| formula | space group | system | functional | remark | result |
|---|---|---|---|---|---|
| Sr$_2$CoO$_2$I$_2$ | I4/mmm | temperature: 300 | Boltzmann equation in the hybrid HSE06+D3 | - | mean relative phonon linewidth at 300 K (BTE, HSE06) 3.31 %; relative coherence contribution to the lattice thermal conductivity at 300 K (BTE, HSE06) 5.32 % |
| K4NaGaV4O14 | P-4 | temperature: 300 | Boltzmann equation in the hybrid HSE06 | - | mean relative phonon linewidth at 300 K (BTE, HSE06) 18.04 % |
| CuPtO$_2$ | Pmna | temperature: 300 | Boltzmann equation in the hybrid HSE06 | - | mean relative phonon linewidth at 300 K (BTE, HSE06) 0.52 %; relative coherence contribution to the lattice thermal conductivity at 300 K (BTE, HSE06) 0.19 % |
| Sn2Te5 | C2/m | - | Boltzmann equation in the hybrid HSE06+D3 | relaxed again to a c axis 7% shorter than its try's | mean relative phonon linewidth at 300 K (BTE, HSE06) 8.29 % |